First-principles data

Calculations on L12 ZrIr3 with r2SCAN meta-GGA yield a resistivity at 300 K of 9.3 μΩ cm.
Calculations on MoTeSe (space group P6_3mc) with DFT-LDA yield a mean electron mass of 0.48 electron masses.
With r²SCAN+rVV10, we obtain for cubic perovskite NaMoO3 a calculated band gap of 0.00 eV.
With r2SCAN meta-GGA, we obtain for Sr6MgH12Br2 (space group P-3) a static permittivity of 9.7.
Calculations on rock-salt titanium(IV) carbide (space group Fm-3m) with RPBE+SOC yield a density of states within about 0.2 eV of the Fermi level of 0.143 states/eV per atom.
Experimentally, unstrained TiAl3 (phase not stated) has a band gap of 0 eV (metallic, no gap). Calculations on TiAl3 (space group Cmmm) (on the lattice of CuAl3) with DFT (PBE) yield a calculated band gap of 0.00 eV.
Calculations on CBrCl3 (space group R3m) with rev-vdW-DF2 yield a volume of 28.5 Å³ per atom.
With r2SCAN meta-GGA, we obtain for EuSO4 (space group Cmcm) (remark: the magnetic order is undecided) a net moment of 1.17 μB per atom.
With PBE force theorem, we obtain for Fe7Co4Si5 (space group Amm2) (transition: Curie) a Curie-Weiss temperature by the force theorem of 1006 K, a magnon bandwidth by the force theorem of 666 meV and a spin-wave stiffness by the force theorem of 525 meV Å².
Calculations on Cs2ZrF6 (space group Fm-3m) with r2SCAN meta-GGA yield a density of 3.97 g/cm³, an energy above competing phases of 35 meV/atom and a cohesive energy of 5.03 eV/atom.
Calculations on Sn (elemental tin) (space group Fm-3m) with DFT (PBE) (remark: doubtful) yield a density of states within about 0.4 eV of the Fermi level of 0.545 states/eV per atom.
With r2SCAN meta-GGA, we obtain for La2Pt2Bi (space group P4/mbm) a density of 11.41 g/cm³, a cohesive energy of 5.49 eV/atom and a states at Fermi level of 0.515 per eV per atom.
When RbIBr2 (phase not stated) is measured, the density is 3.84 g/cm³. Calculations on RbIBr2 (space group R-3m) with r²SCAN+rVV10 yield a density of 4.27 g/cm³, an energy above competing phases of 35 meV/atom and a cohesive energy of 2.37 eV/atom.
With GLLB-SC, we obtain for Zn2STe (space group R3m) a calculated smallest direct gap of 0.903 eV.
With r2SCAN meta-GGA, we obtain for Th2RuPtSb4 (space group P-4m2) (remark: the magnetic order is undecided) a net moment of 0.18 μB per atom.
Calculations on K2TiF6 (dipotassium hexafluorotitanate) (space group P-3m1) with r²SCAN+rVV10 yield a change of the mean refractive index with pressure of 10.19 10⁻³ per GPa, a largest stress-optic coefficient of 2.3 per TPa, a largest acousto-optic figure of merit for longitudinal sound of 2.84 10⁻¹⁵ s³/kg and a largest Brillouin figure n⁷p²/ρv of 81.6 10⁻⁹ m² s/kg.
With DD-r²SCANH with spin-orbit coupling, we obtain for ZnP4 (zinc tetraphosphide) (space group P4_12_12) a calculated band gap of 1.50 eV.
With BLYP, we obtain for WMo2 (space group P-3m1) a density of states within about 0.2 eV of the Fermi level of 0.610 states/eV per atom and a mean Fermi velocity of 7.139 10⁵ m/s.
With r²SCAN+rVV10, we obtain for a sheet of 3R-MoS2 (space group R3m) (2 layers) a cleavage energy of 0.37 J/m².
With r2SCAN meta-GGA, we obtain for LiMgF3 (space group R3c) a density of 2.97 g/cm³, an energy above competing phases of 13 meV/atom and a cohesive energy of 4.74 eV/atom.
Calculations on ZrNF (zirconium nitride fluoride) (space group R-3m) with HSE06 hybrid DFT yield a calculated least direct gap of 3.20 eV.
Calculations on Mg5TeO6(TeO3)2 (space group P1) with r²SCAN+rVV10 yield a volume of 12.9 Å³ per atom.
Calculations on alpha-aluminium trifluoride (under biaxial strain of +3% in the (0001) plane, other dimensions fixed) with DFT (PBEsol) yield a mean distance to the nearest neighbour of 1.812 Å, a shortest distance from Al to its first shell of neighbours of 1.812 Å and a longest distance from Al to its first shell of neighbours of 1.812 Å.
Calculations on BeAlB (space group F-43m) with PBEsol, Reuss's bound at 300 K yield a Reuss bulk modulus at 300 K by PBEsol of 137 GPa.